Task: estimate the r2SCAN meta-GGA result for tetragonal ThGeO$_4$ (space group #141).
Answer: avg. Bader charge (Th) 2.89 e, avg. Bader charge (Ge) 2.46 e and avg. Bader charge (O) -1.34 e